At the r²SCAN+rVV10 level, Ba₃TeSe₂ (Immm) shows a distance to the next valence band of 0.00 eV.
At the r²SCAN level, PbRe₂O₈ (lead perrhenate) (P31m) shows a distance to the next valence band of 0.01 eV.
According to r²SCAN+rVV10, Cs₂CeCl₆ (cesium hexachlorocerate(IV)) (Fm-3m) has a distance to the next valence band of 0.00 eV.
According to r²SCAN, K₂LiInMo₃O₁₂ (P2₁) has a distance to the next valence band of 0.00 eV.
According to r²SCAN+rVV10, La₂Te₃ (lanthanum(III) telluride) (Pnma) has a distance to the next valence band of 0.20 eV.
According to r²SCAN+rVV10, C15H12N2O4S (P-1) has a distance to the next valence band of 0.11 eV.
At the r²SCAN+rVV10 level, K₂In₂Te₃ (C2/m) shows a distance to the next valence band of 0.50 eV.
At the r²SCAN level, BaB₂Se₄ (I4/m) shows a distance to the next valence band of 0.00 eV.
At the r²SCAN+rVV10 level, YAg2Cl5 (C2/c) shows a distance to the next valence band of 0.10 eV.
According to r²SCAN, LiSrAsS3 (P21/c) has a distance to the next valence band of 0.03 eV.
At the r²SCAN+rVV10 level, Rb₃HoTm₂S₆ (C2/m) shows a distance to the next valence band of 0.00 eV.
At the r²SCAN+rVV10 level, Fr2LiHoBr6 (Fm-3m) shows a distance to the next valence band of 0.00 eV.
At the r²SCAN level, Rb₂Li₃GaO₄ (Ibam) shows a distance to the next valence band of 0.03 eV.
At the r²SCAN level, Sc6CrO12 (R-3) shows a distance to the next valence band of 0.07 eV.
According to r²SCAN+rVV10, Ru(CO)6(BF4)2 (I4/m) has a distance to the next valence band of 0.00 eV.